Q: What does r2SCAN and r2SCAN+rVV10 give for Ca(AsF6)2 [P-4m2]?
A: The largest electronic linear electro-optic coefficient r^el is 0.39 pm/V.

Task: estimate the r2SCAN and r2SCAN+rVV10 result for Hf2Sb2S7 [Imm2].
Answer: largest electronic linear electro-optic coefficient r^el 3.27 pm/V